Calculations on Pr2Zn6Ge3 (P-62m) with r2SCAN yield a cell volume V of 206.4 Å³, a number of formula units Z of 1 and a volume per atom of 18.76 Å³.